First-principles data

Sc2FeAl4Si2 (I4/mmm) by HSE06 => cell volume V (Z = 2) 295.8 Å³
Mg3Y (Pm-3m) by r2SCAN => cell volume V (4 atoms) 101.2 Å³
CuSnBi (P-43m) by MACE-MPA-0 (machine-learned potential) => cell volume V 301.0 Å³, number of atoms in the cell 12, volume per atom 25.08 Å³
SrIr2In2 (I4/mmm) by HSEsol => cell volume V 217.8 Å³, number of atoms in the cell 10